DFT results

compound & symmetry & system & functional & remark & result \\
\hline
tetragonal Al4C2SeS & I-4 & Ho incorporated on the Al sublattice & HSE06 hybrid DFT & 4f levels left out & ε(+/0) − E_v 0.63 eV; donor ionization energy (+/0) 1.65 eV \\
ScNi2Al3 & P6/mmm & - & r2SCAN meta-GGA & - & CIELAB lightness L* 74; a* -4; color parameter b* 6; chroma C* 8 \\